Ti3W2C4N (P63mc), (10-10) surface plane by RPBE (remark: on (10−10), nearest to W) → activation barrier Ea for dissociating gaseous N2 on the surface, calculated with the RPBE functional 0.04 eV